First-principles data

At the r2SCAN with hybrid band edges level, an a-Al0.7Ge0.3O1.65/4H-SiC gate stack (remark: a learned potential made the glass; this method failed a lab check: barrier for electrons) shows an electron barrier of 0.762 eV. At the r2SCAN level, CoMo2Rh in Pmmm shows a density of states within about 0.2 eV of the Fermi level of 0.571 states/eV per atom and a mean Fermi velocity of 5.225 10⁵ m/s. At the r2SCAN level, Ni2PtSi4 in R-3m (remark: metallic, and in good metals electrons carry most of the heat) shows a bulk over shear modulus of 2.44, a longitudinal sound speed of 6.13 km/s, a transverse sound speed of 3.16 km/s, a mean sound speed of 3.53 km/s, a Debye temperature of 441 K and a minimum lattice thermal conductivity of 1.2 W/(m K). At the r2SCAN+rVV10 level, BaMgSbF in P4/nmm (at 600 K) shows a lattice thermal conductivity (a) of 2.4 W/(m K), a lattice thermal conductivity (b) of 2.4 W/(m K) and a lattice thermal conductivity (c) of 1.5 W/(m K). According to r2SCAN+rVV10 with HSE06 band edges, V_Bi in tetradymite (Bi2STe2) in R-3m has a transition level above valence band (+3/+1) of 0.01 eV, a transition level below conduction band (+3/+1) of 0.77 eV, a transition level above valence band (+1/-3) of 0.41 eV and a transition level below conduction band (+1/-3) of 0.37 eV. At the r2SCAN level, Ni4P4Ti3 in Immm shows a nearest neighbours (Ni–P) of 2.18 Å and a nearest neighbours (Ti–P) of 2.56 Å. According to r2SCAN, Ca2CuPt4Si3 in P-4m2 has a quadrupole coupling size (Cu) of 2.81 MHz and a highest NQR line (Cu) of 1.40 MHz. At the MACE-MPA-0 (machine-learned potential) level, BaLaNO in R3m (+1% biaxial strain in the (10-10) plane) shows an energy relative to the unstrained cell of 1.970 meV/atom and a mean in-plane stress, positive in tension of 1.540 GPa. At the r2SCAN level, NiPtRuTa in Pmmm shows a lattice constant a of 3.719 Å, a lattice constant b of 3.784 Å, a lattice constant c of 3.992 Å, a density of 15.84 g/cm³ and a mean distance to the nearest neighbour of 2.653 Å. At the dielectric-dependent PBE0 level, an a-Ta0.9Hf0.1O2.45/Si3Ge gate stack (remark: a learned potential made the glass; this method failed its lab check) shows a calculated insulator gap of 5.625 eV. At the r2SCAN level, AlIr5Sc2Si2 in P4/mbm shows a plasma frequency of 4.44 eV, a rms Fermi velocity of 6.69 ×10⁵ m/s, a resistivity times mean free path of 17.6 ×10⁻¹⁶ Ω m², a lowest plasma frequency of 1.77 eV, a highest plasma frequency of 7.28 eV and a resistivity times mean free path along best axis of 6.85 ×10⁻¹⁶ Ω m². At the HSE06 level, AgOSY in Pcca shows an electronic permittivity of 5.93, a refractive index of 2.44, a birefringence of 0.087, a reflectance below the gap of 0.175 and an electronic polarisability of 10.3 Å³ per formula unit. At the HSE06+SOC level, InN in F-43m shows a undoped Seebeck coefficient (300 K) of -641 μV/K, a undoped Seebeck coefficient (600 K) of -286 μV/K and a undoped Seebeck coefficient (900 K) of -178 μV/K. According to r2SCAN, the (010) surface of MgAl3GeN5 in Pmn21 has a surface energy of 2.00 J/m2. At the WC level, CaCl4I2RbV in C2 (FM state) (remark: doubtful: it includes the strain energy of another functional's geometry) shows a formation energy of -1.89 eV/atom. According to r2SCAN, the (011) surface plane of MnSi2Zr in Immm (terminated by half a layer of Si over Zr) has a work function of 3.62 eV.